DFT results

r2SCAN gives rhombohedral KLi6RuO6 in R-3m a conduction-band density-of-states effective mass of 25 mₑ, a conduction band effective density of states Nc at room temperature of 3.1e+21 cm⁻³, an energy separation to the next conduction band of the same spin of 0.00 eV, a mh of 11 mₑ, a hole DOS effective mass of 20 mₑ and an effective density of states in the valence band at room temperature of 2.3e+21 cm⁻³. r²SCAN+rVV10, against HSE06's band edges gives interstitial N in 3R-MoSe2 in R3m a donor depth below Ec of 1.19 eV, an acceptor CTL w.r.t. VBM of 0.21 eV and a deepest defect level measured from the nearest band edge of 0.21 eV. r²SCAN+rVV10 shifted to the HSE06 gap gives C14H10ClN3Pt in C2/c a zero-frequency electronic refractive index of 2.06, an electronic contribution to the dielectric constant of 4.25, a real refractive index (589 nm) of 2.25, a double refraction at long wavelengths of 0.737, an optical anisotropy Δn (589 nm) of 1.030 and a threshold energy for direct absorption of 1 per micrometer of 2.64 eV. r²SCAN + spin-orbit coupling gives triclinic C7H8O9PbS in P-1 a r2SCAN band gap with spin-orbit coupling of 3.47 eV. PET-OMAD-S (machine-learned potential) predicts that tetragonal Cs3RbTe2 in P-4m2 has an elastic tensor component C44 of 4.18 GPa, a Poisson's ratio from the Hill-averaged bulk and shear moduli of 0.329, a longitudinal wave velocity of the polycrystalline aggregate of 2.120 km s⁻¹, a S-wave velocity of the polycrystalline material of 1.071 km s⁻¹ and an elastic Debye temperature θD of 94.01 K. v2-sregTM predicts that the point defect C_i× in tetragonal Zr2NbPt9 in P4/mmm (24-atom cell) (remark: doubtful: the average over energy may be far from the value at the Fermi level itself, and can even change the other way) has a density of states within about 0.4 eV of the Fermi energy of 0.453 states/eV per atom. r²SCAN+U+rVV10 and HSE06 gives monoclinic Al2TiBr8 in C2/c an electronic contribution to the dielectric constant of 3.14, an ionic permittivity of 1.08, a n of 1.77, an optical birefringence of 0.086, a below-gap reflectance of 0.077 and an electronic contribution to the polarizability of 33.3 Å³ per formula unit. r²SCAN with HSE06 band edges gives the point defect V_B in hexagonal BABF in P-62c (in the growth that favours it most) an energy of formation for net charge +2 with the electron chemical potential at the VBM of 0.39 eV, an energy of formation for net charge +1 with the electron chemical potential at the VBM of 2.09 eV, an energy of formation for net charge 0 with the electron chemical potential at the VBM of 5.28 eV, an energy of formation for net charge -1 with the electron chemical potential at the VBM of 8.07 eV and an energy of formation for net charge -2 with the electron chemical potential at the VBM of 12.19 eV. HSE06 + spin-orbit coupling gives hole transport in orthorhombic MgCdSe2 in Pmc2_1 a thermoelectric power at room temperature and a carrier density of 1e+18 cm⁻³ of 549 μV/K, a thermoelectric power at room temperature and a carrier density of 1e+19 cm⁻³ of 353 μV/K, a thermoelectric power at room temperature and a carrier density of 1e+20 cm⁻³ of 174 μV/K and a thermoelectric power at room temperature and a carrier density of 1e+21 cm⁻³ of 50 μV/K. BEEF-vdW gives orthorhombic Mg3SiPN5 in Pna2_1 (compare: mixture) a BEEF-vdW formation energy of -0.989 eV/atom, a Bayesian error estimate for the energy of formation (BEEF-vdW) of 0.210 eV/atom, an uncertainty in the energy above the competing-phase mixture of 2 meV/atom and an ensemble fraction with E < E(competing-phase mixture) of 3 %. HSE06 predicts that the point defect V_Se in monoclinic Ba6Te3SeS2 in C2/m (remark: further charges may be stable) has a charge-state transition level (+/2+) referenced to the VBM of 1.18 eV, a charge-state transition level (+/2+) under the CBM of 1.17 eV, a charge-state transition level (0/+) referenced to the VBM of 2.23 eV and a charge-state transition level (0/+) under the CBM of 0.12 eV. r2SCAN gives rhombohedral Y4CuZn2Al in R-3m a crystal density of 5.342 g/cc, an average nearest-neighbor distance of 3.022 angstrom, a unit-cell parameter a of 5.027 angstrom, a lattice parameter c of 24.59 angstrom and an average Cu-site bond length (8 nearest neighbors) of 3.031 angstrom. r2SCAN gives SrTa4O8 in Pmm2 a photon-energy span of the hyperbolic band of 0.29 eV, a chroma C* of 10, a color coordinate L* of 46, an a* (CIE 1976 L*a*b*) of 0.00, a colour coordinate b* of -10 and a lowest plasma energy Ep over electric-field directions of 1.11 eV. r²SCAN+rVV10 shifted to the HSE06 gap predicts that triclinic BaPu2Cl8 in P-1 has a zero-frequency electronic refractive index of 1.85, an electronic contribution to the dielectric constant of 3.43, a real refractive index (589 nm) of 1.88, a double refraction at long wavelengths of 0.045, an optical anisotropy Δn (589 nm) of 0.050 and a reciprocal dispersive power of 36. r2SCAN gives tetragonal Sr3LaAg4 in P4/mmm an imaginary part of the interband dielectric function at 0.5 eV of 39, an imaginary part of the interband dielectric function at 0.75 eV of 31, an imaginary part of the interband dielectric function at 1 eV of 16, an imaginary part of the interband dielectric function at 1.25 eV of 10, an imaginary part of the interband dielectric function at 1.5 eV of 7.2 and an imaginary part of the interband dielectric function at 2 eV of 7.7. r2SCAN predicts that amorphous Ta66Y21Al13 oxide (remark: a learned potential made the glass) has a total dielectric constant (electronic + ionic) of 17.516. r²SCAN+rVV10 with HSE06 band edges gives a ThCu2P2(0001) [P-3m1]/Si3N4(0001) [P6_3/m] junction a valence band offset (ThCu2P2 relative to Si3N4) of 0.86 eV and a conduction band offset (ThCu2P2 relative to Si3N4) of -4.58 eV. DD-RSH-CAM with spin-orbit coupling predicts that monoclinic SrY2F8 in C2/m has a calculated DD-RSH-CAM minimum direct gap minus fundamental gap of 0.00 eV. SevenNet-l3i5 (machine-learned potential) gives PrIrPt in Imma a frequency of the lowest Γ-point optical mode (negative values denote imaginary frequencies) of 51.29 cm⁻¹. r2SCAN predicts that orthorhombic RbGaH2 in Pnma (at 300 K) has an ω at 50% κph accumulation (100 nm grains) of 50 cm⁻¹ and an ω at 90% κph accumulation (100 nm grains) of 221 cm⁻¹. r2SCAN gives rhombohedral silver gallium oxide in R3m a Kurtz–Perry effective second-harmonic generation coefficient dKP of 21.4 pm/V, a largest nonlinear optical coefficient d with fundamental and second harmonic polarised in the same direction of 30.3 pm/V and a Miller coefficient of 0.222 pm/V. r2SCAN predicts that monoclinic Y2Ag3ScS6 in C2/m has an electron effective mass at 19° from [101] of 0.60 mₑ, a me* along b of 1.1 mₑ and an electron effective mass at 12° from [10−1] of 3.8 mₑ. r2SCAN predicts that rhombohedral HfNb3O6 in R-3 has a conduction-band density-of-states effective mass of 11 mₑ, a conduction band effective density of states Nc at room temperature of 8.7e+20 cm⁻³, a gap to the next-higher conduction band of 0.78 eV, a mh of 2.8 mₑ, a hole DOS effective mass of 3.0 mₑ and an effective density of states in the valence band at room temperature of 1.3e+20 cm⁻³. PBEsol predicts that the (11-20) surface plane of rhombohedral scandium monoxide in R-3m (4.9 Å film) has a work function of 2.95 eV. r2SCAN gives NaNiPS4 in I4/mcm an absolute value of the nuclear quadrupole coupling constant of sulfur of 26.3 MHz and a max. NQR freq. (S) of 14.2 MHz. r2SCAN gives monoclinic Pb3TiO5 in P2_1 a specific heat at constant volume at 298 K of 0.250 J/(g K). r2SCAN predicts that monoclinic IrIn3Sn in C2/m has a plasma frequency ωp of 4.54 eV, a root-mean-square Fermi velocity of 6.18 ×10⁵ m/s, a ρ·λ of 16.2 ×10⁻¹⁶ Ω m², a lowest plasma frequency ωp of 3.69 eV, a maximum plasma frequency of 5.28 eV and a ρ0λ along the best axis of 12.6 ×10⁻¹⁶ Ω m². r2SCAN gives tetragonal HfTi2Ga in P4/mmm a ΔEf of -0.30 eV/atom. r2SCAN predicts that tetragonal Pr5Ga3 in P4/ncc has an average Bader volume of Pr of 27.0 Å3 and an average Bader volume of Ga of 32.4 Å3. r²SCAN+U gives monoclinic LiSrFeF6 in P2_1/c a ΔEf of -3.31 eV/atom. r²SCAN+U predicts that monoclinic Cu3Zn3(AsO4)4 in P2_1/c has a width of the fully spin-polarized energy window below the VBM of 0.09 eV and a spin splitting between the conduction band edges of 0.07 eV. r2SCAN gives L21 Pd2HfAl a number of electrons in occupied 4d states per Pd atom of 9.2, a centre of gravity of the occupied Pd 4d states with respect to the Fermi energy of -3.98 eV, a number of electrons in occupied 5d states per Hf atom of 2.9, a centre of gravity of the occupied Hf 5d states with respect to the Fermi energy of -3.19 eV, a number of electrons in occupied 3p states per Al atom of 2.4 and a centre of gravity of the occupied Al 3p states with respect to the Fermi energy of -3.31 eV.